compound & space group & system & method & lattice thermal conductivity at a crystallite size of 100 nm [W m-1 K-1] & isochoric heat capacity per unit volume [MJ/(m³ K)] \\
\hline
Cu(HSeO3)2 (copper(II) hydrogen selenite) & P2_1/c & at a temperature of 300 K & r2SCAN+rVV10 & 1.8 & 2.24 \\